At the BLYP level, Mg$_3$La$_3$CoPd$_2$ (P$\bar{6}$2m) shows a density of states within about 0.2 eV of the Fermi level of 0.798 states/eV per atom.
At the DFT-r2SCAN level, Zn$_2$MoO$_4$(TeO$_3$) (P2$_1$) shows an electronic permittivity of 3.82, an ionic permittivity of 6.46, a refractive index of 1.95, a birefringence of 0.071, a reflectance below the gap of 0.104 and an electronic polarisability of 18.0 Å³ per formula unit.
At the EAM (force field) level, Mo$_5$W$_4$Al (P4/mmm) (at the lattice parameters of Ta$_5$W$_4$Al) shows an elastic constant C44 of 89.45 GPa, a Poisson's ratio (Hill average) of 0.268, a longitudinal speed of sound in a polycrystal of 4.796 km/s, a transverse speed of sound in a polycrystal of 2.700 km/s and an elastic Debye temperature of 347.3 K.
According to r²SCAN+U, MnPtIrO$_6$ (P$\bar{3}$1c) has a field gradient Vzz (Mn) of 1.39 ×10²¹ V/m², a field gradient's asymmetry (Mn) of 0.00, a quadrupole coupling size (Mn) of 11.1 MHz, a highest NQR line (Mn) of 3.33 MHz, a field gradient Vzz (O) of -10.2 ×10²¹ V/m² and a field gradient's asymmetry (O) of 0.39.
At the DFT (LDA) level, CaCuO$_2$ (P4/mmm) (uniaxial strain ∥ [110]: +1.5%) shows a lowest optical phonon at the zone centre (negative if imaginary) of 151.5 cm⁻¹.
At the DFT-r2SCAN level, CuAu$_{12}$Zn$_3$ (P4/mmm) shows a nearest neighbours (Au–Au) of 2.83 Å, a nearest neighbours (Cu–Au) of 2.83 Å and a nearest neighbours (Au–Zn) of 2.84 Å.
At the DFT-r2SCAN level, B$_2$NP (P$\bar{4}$m2) (pressure: 6 GPa) shows a theoretical smallest direct gap of 0.648 eV.
According to DFT (LDA), the Pt$_2$Sn$_3$ (10$\bar{1}$1) surface (R$\bar{3}$c) (11.1 Å thick film) has a work function of 4.47 eV.